Simulation summary

Tl5FeCl8 [F-43m] was studied in r²SCAN+U+rVV10, where its energy above the convex hull equals 87 meV per atom, its density equals 4.67 g/cc and its energy of formation including the spin-orbit interaction equals -1.008 eV/atom.